DFT results

When orthorhombic SnInAu2 (Pmmn, no. 59) is calculated with r²SCAN, the reflectance (450 nm) is 76 %, the reflectance (550 nm) is 78 %, the reflectance (633 nm) is 77 % and the reflectance (650 nm) is 76 %. When IrIn2Sn (Cmcm) is calculated with r²SCAN, the reflectance (450 nm) is 54 %, the reflectance (550 nm) is 57 %, the reflectance (633 nm) is 58 % and the reflectance (650 nm) is 58 %. We ran r²SCAN on orthorhombic RhMgSc2 (Immm, no. 71) and found that its reflectance (450 nm) is 45 %, its reflectance (550 nm) is 50 %, its reflectance (633 nm) is 52 % and its reflectance (650 nm) is 51 %. When tetragonal Ni9CaSi2 (I4_1/amd, no. 141) is calculated with r²SCAN, the reflectance (450 nm) is 62 %, the reflectance (550 nm) is 63 %, the reflectance (633 nm) is 64 % and the reflectance (650 nm) is 64 %. We ran r²SCAN on tetragonal MoTiN2 (P4/mmm, no. 123) and found that its reflectance (450 nm) is 65 %, its reflectance (550 nm) is 76 %, its reflectance (633 nm) is 77 % and its reflectance (650 nm) is 78 %. We ran r²SCAN on LaAgZn3 (P63/mmc) and found that its reflectance (450 nm) is 57 %, its reflectance (550 nm) is 61 %, its reflectance (633 nm) is 62 % and its reflectance (650 nm) is 63 %. We ran r²SCAN on La2Ni3PtSi4 (P-4m2) and found that its reflectance (450 nm) is 42 %, its reflectance (550 nm) is 46 %, its reflectance (633 nm) is 46 % and its reflectance (650 nm) is 47 %. When monoclinic Zn4Au2Sr3 (C2/m, no. 12) is calculated with r²SCAN, the reflectance (450 nm) is 60 %, the reflectance (550 nm) is 62 %, the reflectance (633 nm) is 64 % and the reflectance (650 nm) is 66 %. When orthorhombic Zr2BaSe4 (Cmcm, no. 63) is calculated with r2SCAN+rVV10, the reflectance (450 nm) is 30 %, the reflectance (550 nm) is 29 %, the reflectance (633 nm) is 31 % and the reflectance (650 nm) is 32 %. When Mg2Ir5SnSi2 (P4/mbm) is calculated with r²SCAN, the reflectance (450 nm) is 48 %, the reflectance (550 nm) is 57 %, the reflectance (633 nm) is 58 % and the reflectance (650 nm) is 59 %. We ran r²SCAN on Cu3Au-type Pt3Zr and found that its reflectance (450 nm) is 60 %, its reflectance (550 nm) is 55 %, its reflectance (633 nm) is 60 % and its reflectance (650 nm) is 61 %. When rhombohedral Zr2CN (R-3m, no. 166) is calculated with r²SCAN, the reflectance (450 nm) is 23 %, the reflectance (550 nm) is 17 %, the reflectance (633 nm) is 38 % and the reflectance (650 nm) is 44 %. We ran r²SCAN on orthorhombic Ag5Pt5Sr2 (Pmmm, no. 47) and found that its reflectance (450 nm) is 54 %, its reflectance (550 nm) is 57 %, its reflectance (633 nm) is 60 % and its reflectance (650 nm) is 60 %. When monoclinic CuY6Se3S2 (C2/m, no. 12) is calculated with r²SCAN, the reflectance (450 nm) is 22 %, the reflectance (550 nm) is 36 %, the reflectance (633 nm) is 45 % and the reflectance (650 nm) is 46 %. When hexagonal Zn6Hf2Sc (P6/mmm, no. 191) is calculated with r²SCAN, the reflectance (450 nm) is 40 %, the reflectance (550 nm) is 46 %, the reflectance (633 nm) is 51 % and the reflectance (650 nm) is 52 %. When Zr7Co3 (P63mc) is calculated with r²SCAN, the reflectance (450 nm) is 57 %, the reflectance (550 nm) is 59 %, the reflectance (633 nm) is 60 % and the reflectance (650 nm) is 60 %.